ThTeF2 (Pmmn), -0.8% uniaxial strain along [001]; r2SCAN meta-GGA; lowest zone-center optical phonon frequency (negative if imaginary) 65.50 1/cm
Gd7Pt3 (P63mc, hexagonal); r2SCAN meta-GGA; calculated E_gap 0.00 eV
largely disordered Be3Nb/ZrO2 interface; r2SCAN with HSE06 band edges (remark: a learned potential made the glass; doubtful); E_F − E_v at the interface 4.081 eV
Cmcm NaAlF4(010)/P-31m CaSb2O6(10-12) heterointerface; r2SCAN+rVV10 with HSE06 band edges; valence band offset E_v(NaAlF4) − E_v(CaSb2O6) -1.44 eV; conduction band offset E_c(NaAlF4) − E_c(CaSb2O6) 3.05 eV
Sc2Ru5GaSi2 (P4/mbm, tetragonal); r2SCAN meta-GGA; CIELAB lightness L* 73; a* 0.00; b* (CIELAB color) -2; chroma C* 2
α-Al2O3 (R-3c), at 300 K; r2SCAN meta-GGA; ω at 50% κ_ph accumulation 169 1/cm; ω at 90% κ_ph accumulation 424 1/cm
ZnAlAsS (R3m, rhombohedral); r2SCAN, without spin-orbit coupling, over all directions; electron band mass 0.21 m0
MgCdVO4 (Cm, monoclinic); GGA-PBEsol; E_f -1.99 eV/atom